## tetragonal Pd<sub>2</sub>InAl (P4/mmm, no. 123)
r²SCAN results
volume of the conventional unit cell: 63.32 Å³
number of formula units Z: 1
volume per atom: 15.83 Å³

## trigonal SrZn<sub>5</sub>Bi<sub>4</sub> (P-3m1, no. 164)
SevenNet-l3i5 (machine-learned potential) results
volume of the unit cell (Z = 1): 279.6 Å³

## monoclinic GeHfSiN<sub>4</sub> (Pm, no. 6)
GGA-PBEsol results
cell volume: 182.7 Å³
number of formula units Z: 2

## IrNi2Si4 (R-3m)
r²SCAN results
cell volume (hexagonal axes, 21 atoms): 283.1 Å³

## orthorhombic Ca<sub>4</sub>As<sub>3</sub> (Pbam, no. 55)
r2SCAN+rVV10 results
cell volume (56 atoms): 1427 Å³
volume per atom: 25.49 Å³

## La3Al (R-3m)
r²SCAN results
cell volume V (hexagonal axes): 1117 Å³
number of atoms in the cell: 36

## LiHNb2O6 (R3)
WC results
volume of the unit cell (hexagonal axes, 30 atoms): 290.0 Å³

## Ir$_{2}$La$_{8}$RhRu (P2/m)
r²SCAN results
cell volume: 396.6 Å³
number of formula units Z: 1

## triclinic ordered Pt<sub>5</sub>Si<sub>0.5</sub>Ge<sub>0.5</sub> (P-1, no. 2)
N12 results
remark: doubtful: it relaxed to a cell whose proportions differ from the given one's by over 8%
volume of the conventional unit cell: 180.3 Å³
number of atoms in the cell: 12
volume per atom: 15.03 Å³

## B1 strontium monotelluride
r2SCAN+rVV10 results
unit cell volume (8 atoms): 297.2 Å³
volume per atom: 37.15 Å³

## InBr3 (C2/m)
r2SCANh results
unit cell volume (Z = 4): 529.0 Å³

## rhombohedral KHfTe<sub>2</sub> (R3m, no. 160)
GGA-PBEsol results
unit-cell volume (hexagonal axes): 358.2 Å³
number of formula units Z: 3